DFT results

crystal, symmetry, method, result
SnSe2O6, P21/c, DFT (PBEsol), unit cell volume 271.0 Å³; number of atoms in the cell 18; volume per atom 15.05 Å³
PtRuAl2, "Fm-3m, No. 225", rVV10, unit cell volume (Z = 4) 226.9 Å³; volume per atom 14.18 Å³